At the r²SCAN level, Sm2AgIn3 [P3m1, trigonal] (remark: 4f levels left out) shows a computed band gap of 0.00 eV.
At the r²SCANh level, B4 zinc oxide shows a computed band gap of 2.14 eV. Experimentally, ZnO (P63mc) has a band gap of 3.4 eV (wurtzite, 300 K).
According to r²SCAN, RaOs2O6 [P41212] has a computed band gap of 0.69 eV.
At the r²SCAN level, Pd5Hg2Pb [P4/mmm] shows a computed band gap of 0.00 eV.